With r²SCAN+rVV10, we obtain for La$_6$SbTe$_3$S$_2$ [C2/m] an average partial charge on lanthanum by Bader partitioning of 1.52 e, an average partial charge on antimony by Bader partitioning of -1.76 e, an average partial charge on tellurium by Bader partitioning of -1.38 e and an average partial charge on sulfur by Bader partitioning of -1.62 e.
Calculations on Ti$_4$GeC$_2$Se [P$\bar{6}$m2] (fixed Ti$_4$SnC$_2$Se cell) with PBEsol yield a N(E) within ~0.2 eV of E$_F$ of 0.429 states/eV per atom.
Calculations on C$_{14}$H$_{18}$N$_2$Ni$_2$O$_{14}$ [P$\bar{1}$] with r²SCAN+U+rVV10 yield a B/G of 2.00, a longitudinal speed of sound of 5.16 km s⁻¹, a v$_t$ of 2.82 km s⁻¹, a mean sound speed of 3.15 km s⁻¹, a Θ$_D$ of 452 K and a glass limit of κ$_{lat}$ of 1.4 W/m-K.
With HSE06 + spin-orbit coupling, we obtain for holes in BPS4 [I222] a Seebeck coefficient (1e+18 cm⁻³ doping, 300 K) of 635 μV K⁻¹, a Seebeck coefficient (1e+19 cm⁻³ doping, 300 K) of 437 μV K⁻¹, a Seebeck coefficient (1e+20 cm⁻³ doping, 300 K) of 245 μV K⁻¹ and a Seebeck coefficient (1e+21 cm⁻³ doping, 300 K) of 82 μV K⁻¹.
With r²SCAN, we obtain for Co$_8$H [P$\bar{3}$m1] a bulk modulus B$_0$ of 215 GPa.
With PBEsol, we obtain for InGeAlTe$_3$ [P3m1] a lowest optical phonon frequency at Γ (imaginary shown as negative) of 57.19 cm^-1, an ab-plane electron-phonon resistivity at 300 K of 76.68 μΩ·cm, an e-ph resistivity at 300 K (I ∥ c) of 53.93 μΩ·cm, a λ of 0.510 and a 300 K electron mean free path of 6.208 nm.
With r²SCAN, we obtain for Sn$_3$InCo [C2/m] a CIELAB lightness L* of 86, a CIELAB a* (+ red, − green) of 0.00, a yellowness (b*) of 0.00 and a chroma in the CIE L*a*b* colour space of 0.00.
With HSE06, we obtain for Bi$_5$AgS$_8$ [F$\bar{4}$3m] a theoretical band gap E$_g$ of 2.09 eV.
With r²SCAN, we obtain for Pb$_3$Sc$_5$ [P6$_3$/mcm] a net magnetic moment μ of 0.06 Bohr magnetons per atom.
Calculations on Cd$_2$PI [P2$_1$2$_1$2$_1$] with r²SCAN yield a net magnetic moment μ of 0.00 Bohr magnetons per atom.
Calculations on Pd$_2$TaTi$_3$ [P4/mmm] with r²SCAN yield an average partial charge on titanium by Bader partitioning of 1.19 e, an average partial charge on tantalum by Bader partitioning of -0.89 e and an average partial charge on palladium by Bader partitioning of -1.34 e.
Calculations on VNb$_2$Ti [P4/mmm] with r²SCAN yield a wavelength of the dip in reflectivity of 600 nm and a minimum reflectance of the dip of 51 %.
Calculations on rock salt LaO with r²SCAN yield a shear modulus of elasticity of 66 GPa and an elastic modulus of 170 GPa.
Calculations on V$_3$KO$_7$ [C2/m] with HSE06 yield a theoretical band gap E$_g$ of 2.24 eV.
Calculations on Ta4Fe2Al [P6/mmm] with r²SCAN yield a net magnetic moment μ of 0.50 Bohr magnetons per atom.
Calculations on Al$_2$Se$_3$ [P3m1] with r²SCAN+rVV10 yield a monolayer thickness t (top to bottom atomic plane) of 6.20 angstrom, a lattice strain on going from bulk to free-standing monolayer of 0.0 %, a layer-to-layer distance in the crystal of 9.42 angstrom and a distance of closest approach between atoms of different layers of 3.89 angstrom.
With r²SCAN+rVV10, we obtain for CuRbTeSe$_3$ [P2$_1$/m] a Cu–Se nearest-neighbor distance of 2.43 angstrom, a Te–Se nearest-neighbor distance of 2.69 angstrom and a Rb–Se nearest-neighbor distance of 3.39 angstrom.
Calculations on CoNiKCl$_6$ [P312] with r²SCAN+U+rVV10 yield a formation energy relative to the convex hull of 76 meV atom⁻¹ and a crystal density of 2.81 g/cm^3.
With rMS-RPBEl, we obtain for Mg3HgO4 [P4/mmm] a N(E) within ~0.2 eV of E$_F$ of 0.055 states/eV per atom.
With r²SCAN with HSE06 band edges, we obtain for the O vacancy in rock salt SrO [Fm$\bar{3}$m] (remark: further charges may be stable) a number of unpaired electrons in the +2 charge state of 0.00, a number of unpaired electrons in the +1 charge state of 1 and a number of unpaired electrons in the 0 charge state of 0.00.
Calculations on Na3ScU2N6 [C2/m] with r²SCAN yield a formation energy relative to the convex hull of 0.0 meV atom⁻¹, a cohesive energy (E$_{coh}$) of 5.20 eV atom⁻¹, a crystal density of 6.67 g/cm^3 and a formation energy E$_f$ calculated with spin–orbit coupling (SOC) of -1.324 eV atom⁻¹.
Calculations on Ca2RhCuGa [Imm2] (at 1.5 GPa) with PET-OMat-S (machine-learned potential) yield a lowest optical phonon frequency at Γ (imaginary shown as negative) of 101.9 cm^-1.
With r²SCAN+rVV10, we obtain for RuCdCsCl$_6$ [C2] a Ru–Cl nearest-neighbor distance of 2.36 angstrom, a Cd–Cl nearest-neighbor distance of 2.61 angstrom and a Cs–Cl nearest-neighbor distance of 3.37 angstrom.
With r²SCAN, we obtain for layered NbLiO$_2$ a conduction band edge slope dE_c/dT at 300 K with fixed lattice parameters of -0.42 meV/K, a zero-point renormalization of the conduction band minimum at fixed lattice parameters of -193 meV and an electron–phonon renormalisation of the conduction band minimum at 300 K with fixed lattice parameters of -260 meV.
Calculations on a (10$\bar{1}$1)-oriented surface of SnPbTe$_2$ [R$\bar{3}$m] (terminated by half a layer of Sn, with Te beneath, from the bulk band edges) with HSE06 yield a surface IP of 4.45 eV.
With PBEsol+DMFT, we obtain for Cr substituting for Lu in M'-LuTaO4 [P2/c] (1 in 4) a largest long-lived d-shell local moment in the paramagnetic state of 2.946 μ_B and a largest instantaneous d-shell magnetic moment of 3.079 μ_B.
With r²SCAN, we obtain for Ir$_9$FeTa$_2$ [P4/mmm] a ħω_p of 4.56 eV, a Fermi velocity v$_F$ (rms) of 4.81 ×10⁵ m/s, a λ × ρ$_0$ of 12.5 ×10⁻¹⁶ Ω m², a lowest plasma frequency ω$_p$ of 3.37 eV, a Drude plasma energy (maximum over directions) of 5.06 eV and a ρ × λ (best axis) of 10.0 ×10⁻¹⁶ Ω m².
With r²SCAN, we obtain for RhVTa [P4mm] a ħω_p of 4.14 eV, a Fermi velocity v$_F$ (rms) of 3.90 ×10⁵ m/s, a λ × ρ$_0$ of 12.5 ×10⁻¹⁶ Ω m², a lowest plasma frequency ω$_p$ of 2.05 eV, a Drude plasma energy (maximum over directions) of 4.86 eV and a ρ × λ (best axis) of 9.02 ×10⁻¹⁶ Ω m².
With r²SCAN, we obtain for the (011) surface of SrYScTe4 [P2/m] a surface energy γ of 0.41 J m-2.
Calculations on Sn$_2$ZnMg$_3$O$_8$ [Imm2] with GW (G0W0 from r²SCAN) yield a theoretical largest energy gap near the Fermi level of 4.628 eV and a theoretical energy of the lowest unoccupied state relative to the highest occupied state of 4.628 eV.
With r²SCAN, we obtain for Zn$_5$Pt$_2$Y [Immm] a resistivity–mean free path product along the worst axis of 18.2 ×10⁻¹⁶ Ω m².
With r²SCAN, we obtain for Rh$_5$Sr$_2$Ge$_4$ [Fmmm] a Re ε$_r$ at 633 nm wavelength of -0.54 and an Im(ε) at 633 nm of 12.